We ran r2SCAN on Cl6In2LaRb [R3] and found that its volume of the unit cell (hexagonal axes) is 1080 Å³, its number of formula units Z is 3 and its volume per atom is 36.00 Å³.